Computed values

We ran r2SCAN with HSE06 band edges on the point defect B_C in antifluorite dimagnesium carbide (under the most favorable growth conditions for the defect) and found that its formation energy with Fermi level at valence band top (charge +2) is 1.42 eV, its formation energy with Fermi level at valence band top (charge +1) is 1.45 eV, its formation energy with Fermi level at valence band top (charge 0) is 1.82 eV and its formation energy with Fermi level at valence band top (charge -1) is 2.57 eV. We ran r²SCAN on LaRhSb (space group #62) and found that its mean interband ε2 from 800 to 2500 nm is 17. When the neutral point defect Vac_Si in Mg2SnSiP4 (space group #82) (Si-rich conditions) is calculated with r²SCAN (remark: ends as P on Si's site beside a vacancy of P), the defect formation energy is 2.40 eV. We ran r²SCAN on Zn2Al (space group #139) and found that its field gradient Vzz (Zn) is -0.55 ×10²¹ V/m², its field gradient's asymmetry (Zn) is 0.00, its quadrupole coupling size (Zn) is 1.62 MHz, its highest NQR line (Zn) is 0.485 MHz, its field gradient Vzz (Al) is 0.65 ×10²¹ V/m² and its field gradient's asymmetry (Al) is 0.00. When Ag2CdSnTe4 (space group #121) is calculated with HSE06 + SOC, the undoped Seebeck coefficient (a, 300 K) is -452 μV/K, the undoped Seebeck coefficient (a, 600 K) is -234 μV/K, the undoped Seebeck coefficient (a, 900 K) is -158 μV/K, the undoped Seebeck coefficient (c, 300 K) is -464 μV/K, the undoped Seebeck coefficient (c, 600 K) is -228 μV/K and the undoped Seebeck coefficient (c, 900 K) is -128 μV/K. When the (210) face of cubic perovskite calcium titanium oxide (outermost layer a half layer of CaO, subsurface TiO2) is calculated with r²SCAN, the calculated gap at face is 2.33 eV. When Ca2Mg3Cu2 (space group Cmmm) is calculated with r²SCAN, the shear modulus is 18.6 GPa, the Young's modulus is 47.9 GPa, the Poisson ratio is 0.29, the density is 2.84 g/cm³, the hydrostatic bulk modulus is 37.5 GPa and the universal anisotropy index is 1.7. We ran r²SCAN on CdGa4P4S (space group #160) and found that its strongest Raman line is 355 cm-1, its strongest Raman line percent of area is 18, its strongest Raman line efficiency is 180 ×10⁻⁹ per cm per sr, its total Raman efficiency is 960 ×10⁻⁹ per cm per sr and its mean electronic permittivity is 8.62. We ran r²SCAN on ThV2O6(SeO3) (space group Pbcm) and found that its field gradient Vzz (Th) is -6.05 ×10²¹ V/m², its field gradient's asymmetry (Th) is 0.28, its quadrupole coupling size (Th) is 455 MHz, its highest NQR line (Th) is 135 MHz, its field gradient Vzz (Se) is -34.8 ×10²¹ V/m² and its field gradient's asymmetry (Se) is 0.14. When NbW2Fe9 (space group #166) is calculated with r2SCAN + SOC, the orbital moments (spins along c, Nb) is -0.026 μB. We ran r2SCAN+U on Sc2GaVO6 (space group #146) and found that its mean Bader basin volume (Sc) is 8.5 Å³, its mean Bader basin volume (Ga) is 7.2 Å³, its mean Bader basin volume (V) is 8.0 Å³ and its mean Bader basin volume (O) is 12.5 Å³. We ran r²SCAN on KLi3U4S12 (space group #204) and found that its sizes of spin moments (with spin-orbit coupling, U) is 1.12 μB. We ran r²SCAN on V2FeSi (space group Ama2) and found that its electrons per atom (filled shells, V 3d) is 4.1, its band centre from the Fermi level (filled shells, V 3d) is -2.10 eV, its electrons per atom (filled shells, Fe 3d) is 6.9, its band centre from the Fermi level (filled shells, Fe 3d) is -2.60 eV, its electrons per atom (filled shells, Si 3p) is 3.2 and its band centre from the Fermi level (filled shells, Si 3p) is -4.17 eV. We ran r²SCAN on NiSbSe (space group #198) and found that its states at Fermi level with spin-orbit coupling is 0.46 per eV per atom. We ran r²SCAN on SrY2Ag3 (space group #123) and found that its shear modulus is 22.0 GPa, its Young's modulus is 58.2 GPa, its Poisson ratio is 0.32, its density is 6.39 g/cm³, its hydrostatic bulk modulus is 54.3 GPa and its universal anisotropy index is 0.21. When TiSn2O6 (space group #136) is calculated with r²SCAN, the electronic permittivity is 4.89, the ionic permittivity is 18.4, the refractive index is 2.21, the birefringence is 0.138, the reflectance below the gap is 0.142 and the electronic polarisability is 14.0 Å³ per formula unit. When Ba3GaS4Br (space group #62) (at 300 kelvin) is calculated with r2SCAN+rVV10, the lattice thermal conductivity within one 100 nm grain (a) is 0.60 W/(m K), the lattice thermal conductivity within one 100 nm grain (b) is 0.77 W/(m K) and the lattice thermal conductivity within one 100 nm grain (c) is 0.62 W/(m K). When Sr6Sn2ON (space group Fm-3m) is calculated with r2SCAN+rVV10, the mean Bader basin volume (Sr) is 20.5 Å³, the mean Bader basin volume (Sn) is 57.3 Å³, the mean Bader basin volume (O) is 17.5 Å³ and the mean Bader basin volume (N) is 20.1 Å³. We ran HSE on AgVF6 (space group #132) and found that its calculated least direct gap is 2.51 eV and its calculated band gap with spin-orbit coupling is 2.41 eV. We ran r2SCAN+rVV10 with HSE06 band edges on a film of CaWO4 (101) (I4_1/a) on Sm2O2S (0001) (P-3m1) (remark: 4f levels left out) and found that its valence offset (film less substrate) is -1.86 eV and its conduction offset (film less substrate) is -0.21 eV. We ran r²SCAN on Ta2MoPd (space group #123) and found that its colour CIELAB (L*) is 79, its colour CIELAB (a*) is -1, its colour CIELAB (b*) is -3 and its colour CIELAB (C*) is 3. We ran r²SCAN on Mn4Pt12B (space group #229) and found that its net moment is 1.12 μB per atom. When ZrTa2Ir2Ga2 (space group #166) is calculated with r²SCAN, the absorption of a small sphere in water (400 to 700 nm) is 10 μm²/μm³ and the absorption of a small sphere in water (700 to 1350 nm) is 5.0 μm²/μm³. We ran r2SCAN with HSE06 band edges on Si on Al's site in MgAl2O4 spinel (space group Fd-3m) (in the growth that favours it most) (remark: further charges may be stable) and found that its formation energy with Fermi level at valence band top (charge +1) is -3.66 eV and its formation energy with Fermi level at valence band top (charge -1) is 10.31 eV.